DFT (PBEsol) gives the Ni-Ag-Cu compound Ni₃Ag₂Cu₂ in I4mm, No. 107 a conventional cell volume of 174.1 Å³, a number of formula units Z of 2 and a volume per atom of 12.44 Å³.
r2SCAN meta-GGA gives calcium rhodium antimonide (CaRh₂Sb₂) in P4/nmm, No. 129 a volume of the unit cell of 212.9 Å³ and a number of formula units Z of 2.
r2SCAN meta-GGA gives the Ba-Pd-Zn compound BaPd₂Zn₉ in I4₁/amd, No. 141 a cell volume of 807.4 Å³ and a number of atoms in the cell of 48.
PET-MAD-S 1.6 (machine-learned potential) gives the Ir-Pt compound Ir₃Pt in Imm2, No. 44 a unit cell volume (Z = 2) of 116.6 Å³.
MEAM (force field) predicts that hcp Cu has a cell volume (2 atoms) of 23.61 Å³.
r2SCAN meta-GGA predicts that nickel bismuth sulfide (Ni₂BiS) in Pmma, No. 51 has a unit cell volume (Z = 2) of 146.2 Å³ and a volume per atom of 18.27 Å³.
DFT (PBEsol) gives zirconium oxide (Zr₃O₅) in C2/c, No. 15 a unit cell volume (Z = 4) of 414.8 Å³.
DFT (PBEsol) gives Ag₁₀Te₄SeS in C2, No. 5 a unit cell volume of 775.8 Å³ and a number of formula units Z of 2.
r2SCAN meta-GGA predicts that YAu2Al2 in P4/nmm has a cell volume of 194.3 Å³ and a number of atoms in the cell of 10.
PET-OMat-S (machine-learned potential) predicts that the Nb-Ni-Al compound Nb₂NiAl₃ in P6₃/mmc, No. 194 has a volume of the unit cell of 180.1 Å³ and a number of atoms in the cell of 12.
PBEsol0 gives Sc₆AsN₅ in P31m, No. 157 a unit-cell volume (Z = 1) of 185.7 Å³ and a volume per atom of 15.48 Å³.
r2SCAN+rVV10 gives radium nickel carbide (RaNiC₂) in P4₁22, No. 91 a volume of the unit cell (Z = 4) of 361.0 Å³.
DFT (PBEsol) predicts that molybdenum phosphide (MoP₂) in C2/m, No. 12 has a unit cell volume of 171.3 Å³, a number of formula units Z of 4 and a volume per atom of 14.27 Å³.
PET-OMat-S (machine-learned potential) gives Al₂S₂Se in Cc, No. 9 a volume of the unit cell (Z = 4) of 479.9 Å³.
r2SCAN meta-GGA gives KGa(CN₂)₂ in C2/m, No. 12 a cell volume V (16 atoms) of 214.4 Å³.
r2SCAN meta-GGA predicts that strontium gallium germanide (SrGaGe) in P-6m2, No. 187 has a unit-cell volume of 149.7 Å³ and a number of atoms in the cell of 6.
r2SCAN meta-GGA predicts that the Ca-Ag-Ga compound CaAg₃Ga₂ in P6/mmm, No. 191 has a cell volume V (Z = 1) of 118.9 Å³ and a volume per atom of 19.82 Å³.
DFT (PBEsol) gives the Ti-W-Mo-Ni compound TiWMoNi in F-43m, No. 216 a unit-cell volume of 228.1 Å³ and a number of atoms in the cell of 16.
r2SCAN meta-GGA predicts that SnSi₅Ge₆ in Pm, No. 6 has a unit cell volume (12 atoms) of 270.2 Å³.
r2SCAN meta-GGA gives Li₄SbS₄ in Cmcm, No. 63 a cell volume (Z = 4) of 729.7 Å³ and a volume per atom of 20.27 Å³.
r2SCAN meta-GGA gives the Cu-Au-In compound CuAu₈In₂ in Immm, No. 71 a unit cell volume (Z = 2) of 406.6 Å³.
HSE06 hybrid DFT predicts that 2H-CuAlO₂ has a unit-cell volume of 79.68 Å³ and a number of atoms in the cell of 8.
PET-MAD-S 1.6+D3(BJ) (machine-learned potential) gives strontium magnesium hydride (Sr₂MgH₆) in P-3m1, No. 164 a volume of the unit cell (Z = 1) of 106.6 Å³ and a volume per atom of 11.85 Å³.
DFT-LDA gives scandium hafnium nitride (ScHfN) in P-6m2, No. 187 a unit cell volume of 87.90 Å³ and a number of atoms in the cell of 6.